Na₂HPO₄·H₂O [P1̄] / DFT (r2SCAN) / energy offset between the first and second valence bands 0.00 eV
Li2Pd3O4 [Immm] / DFT (r2SCAN) / energy offset between the first and second valence bands 0.73 eV
Cd3BeS4 [I-42m] / DFT (r2SCAN) / energy offset between the first and second valence bands 0.00 eV
CsKNi(CN)4 [C2/c] / DFT (r2SCAN) / energy offset between the first and second valence bands 0.01 eV
C₉H₁₅NO₇ [P2₁] / r²SCAN+rVV10 / energy offset between the first and second valence bands 0.14 eV
BeCdTe₂ [Pmc2₁] / r²SCAN+rVV10 / energy offset between the first and second valence bands 0.25 eV
MgCaSrSbAs [Cmc2₁] / r²SCAN+rVV10 / energy offset between the first and second valence bands 0.01 eV
Ca₃C₃Br₂ [Cmcm] / DFT (r2SCAN) / energy offset between the first and second valence bands 0.00 eV
C₆H₂₄Cl₆N₃Sb [P1̄] / r²SCAN+rVV10 / energy offset between the first and second valence bands 0.11 eV
Sb₄O₇ [P1̄] / DFT (r2SCAN) / energy offset between the first and second valence bands 0.13 eV
C12H14O10 [P-1] / r²SCAN+rVV10 / energy offset between the first and second valence bands 0.15 eV
Fr₂PoCl₆ [Fm3̄m] / r²SCAN+rVV10 / energy offset between the first and second valence bands 0.45 eV
SnCs₂As₂Se₉ [P2₁] / r²SCAN+rVV10 / energy offset between the first and second valence bands 0.00 eV
C11H14Cl2N2Sn [P-1] / r²SCAN+rVV10 / energy offset between the first and second valence bands 0.00 eV
RhMgNaH₆ [F4̄3m] / DFT (r2SCAN) / energy offset between the first and second valence bands 0.00 eV
AuTlI₆ [P1̄] / r²SCAN+rVV10 / energy offset between the first and second valence bands 0.16 eV
Cs3InO3 [C2/m] / r²SCAN+rVV10 / energy offset between the first and second valence bands 0.00 eV
MoSe2 [P-6m2] / r²SCAN+rVV10 / energy offset between the first and second valence bands 0.11 eV
Cs2CeTe3O12 [R-3m] / DFT (r2SCAN) / energy offset between the first and second valence bands 0.00 eV
CdBeS2 [I-42d] / DFT (r2SCAN) / energy offset between the first and second valence bands 0.07 eV
hambergite (Be₂BO₄H) / DFT (r2SCAN) / energy offset between the first and second valence bands 0.00 eV
Na2TlBiBr6 [R3] / r²SCAN+rVV10 / energy offset between the first and second valence bands 0.59 eV
nitratine (NaNO3) [R-3c] / DFT (r2SCAN) / energy offset between the first and second valence bands 0.00 eV
C₂₃H₂₇BrO₄ [P1] / r²SCAN+rVV10 / energy offset between the first and second valence bands 0.93 eV